{"compound": "Ga₄Co₃Mn", "space_group": "No. 123", "method": "DFT-r2SCAN", "mean Bader basin volume (Mn) [Å³]": 12.4, "mean Bader basin volume (Co) [Å³]": 12.0, "mean Bader basin volume (Ga) [Å³]": 12.3}
{"compound": "Hf3CAs", "space_group": "Cmcm", "method": "DFT-r2SCAN", "interband ε2 (3 eV)": 12, "interband ε2 (5 eV)": 9.1}
{"compound": "PaZn₂I₈", "space_group": "No. 12", "method": "r2SCAN+rVV10", "electrons per atom (filled shells, Zn 3d)": 10, "band centre from the valence band top (filled shells, Zn 3d) [eV]": -7.68, "electrons per atom (filled shells, Pa 6d)": 2.4, "electrons per atom (filled shells, Pa 5f)": 1.9, "band centre from the valence band top (filled shells, Pa 5f) [eV]": -0.88, "electrons per atom (filled shells, I 5p)": 5.3}
{"compound": "PtPd₂Si", "space_group": "No. 69", "method": "DFT-r2SCAN", "reflectance (450 nm) [%]": 53, "reflectance (550 nm) [%]": 59, "reflectance (633 nm) [%]": 61, "reflectance (650 nm) [%]": 61}
{"compound": "MnBiBa₂S₅", "space_group": "No. 36", "method": "r2SCAN+rVV10", "net magnetic moment [μB per atom]": 0.00}
{"compound": "CrRhAl5", "space_group": "P4/mmm", "method": "DFT-r2SCAN", "plasma frequency [eV]": 4.99, "rms Fermi velocity [×10⁵ m/s]": 6.58, "resistivity times mean free path [×10⁻¹⁶ Ω m²]": 13.8, "lowest plasma frequency [eV]": 4.03, "highest plasma frequency [eV]": 5.41, "resistivity times mean free path along best axis [×10⁻¹⁶ Ω m²]": 12.1}
{"compound": "In₄Bi₂S₉", "space_group": "No. 165", "method": "DFT-r2SCAN", "vibrational free energy (50 K) [meV/atom]": 31, "vibrational free energy (100 K) [meV/atom]": 26, "vibrational free energy (200 K) [meV/atom]": 5, "vibrational free energy (298 K) [meV/atom]": -26, "vibrational free energy (600 K) [meV/atom]": -165, "vibrational free energy (1000 K) [meV/atom]": -409}
{"compound": "AgSiTeO₆", "space_group": "No. 15", "method": "DFT-r2SCAN", "Neel temperature [K]": 67, "mean field temperature [K]": 107, "Curie Weiss temperature [K]": -80, "magnon bandwidth [meV]": 62, "fastest magnon speed [km/s]": 46, "slowest magnon speed [km/s]": 16}
{"compound": "CrScSr₂O₆", "space_group": "No. 12", "method": "DFT-HSE06", "calculated least direct gap [eV]": 1.61}
{"compound": "Ba(AsF6)F", "space_group": "P-1", "method": "DFT-r2SCAN", "hole mass (along a) [m_e]": 1.1}
{"compound": "CrCaP₂O₇", "space_group": "No. 2", "system": "(101) slab, a half layer of O termination above Cr", "method": "r2SCAN+U", "filled surface states above valence top [eV]": 0.34, "empty surface states below conduction bottom [eV]": 0.59, "tensile surface stress averaged over directions [N/m]": 0.8}
{"compound": "AlZnZr₄C₂", "space_group": "No. 187", "method": "DFT-r2SCAN", "resistivity times mean free path along worst axis [×10⁻¹⁶ Ω m²]": 57.1}